high-pressure cubic palladium(II) fluoride(110) slab, half a plane of Pd2F2 termination above F, from the bulk band edges / hybrid DFT (HSE06) / surface EA 5.57 eV
In4(P2S6)3(101) slab (P21/c), 2 S (out of In2P2S6) termination above PS3 (out of InP2S6), InPS3 (out of InP2S6), In2P2S4 (out of In2P2S6) and InP2S6, from the bulk band edges / hybrid DFT (HSE06) / surface EA 4.38 eV
Cs2PdBi2 (Cmcm), (010) surface, 22.7 Å film / HSE12 / surface EA 1.56 eV
Ag2SiS3(010) slab (P21/c), Ag termination above S, half a plane of S, S, Si and Ag, from the bulk band edges / hybrid DFT (HSE06) / surface EA 3.82 eV